Computed values

We ran r2SCAN meta-GGA on Y3Au2 in P4/mbm and found that its minimum Y–Au interatomic distance is 3.03 Å.
We ran r2SCAN+rVV10 on Na₃IrCl₇ in Cm, #8 and found that its minimum Ir–Cl interatomic distance is 2.31 Å and its minimum Na–Cl interatomic distance is 2.58 Å.
When Fe₂MnAl in F4̄3m, #216 is calculated with r2SCAN meta-GGA, the minimum Fe–Al interatomic distance is 2.54 Å, the nearest-neighbour spacing d(Fe–Fe) is 2.54 Å and the minimum Fe–Mn interatomic distance is 2.54 Å.
When CaSn₂O₂(PO₄)₂ in Fddd, #70 is calculated with r2SCAN meta-GGA, the minimum P–O interatomic distance is 1.54 Å, the minimum Sn–O interatomic distance is 1.91 Å and the minimum Ca–O interatomic distance is 2.43 Å.
When RbBiHgCl6 in P-31c is calculated with r2SCAN+rVV10, the minimum Hg–Cl interatomic distance is 2.68 Å, the minimum Bi–Cl interatomic distance is 2.72 Å and the minimum Rb–Cl interatomic distance is 3.24 Å.
When Eu₂ZnVO₂Se₂ in P3m1, #156 is calculated with r2SCAN meta-GGA, the minimum Zn–O interatomic distance is 1.89 Å, the minimum V–O interatomic distance is 1.91 Å, the minimum Eu–O interatomic distance is 2.37 Å, the minimum Zn–Se interatomic distance is 2.48 Å and the minimum V–Se interatomic distance is 2.57 Å.
We ran r2SCAN meta-GGA on Zr6NiZn5 in Immm and found that its minimum Zr–Ni interatomic distance is 2.82 Å and its minimum Zr–Zn interatomic distance is 2.84 Å.
We ran r2SCAN meta-GGA on MgRh₂Al₁₀ in Cmcm, #63 and found that its minimum Rh–Al interatomic distance is 2.54 Å, its nearest-neighbour spacing d(Al–Al) is 2.66 Å and its minimum Mg–Al interatomic distance is 3.09 Å.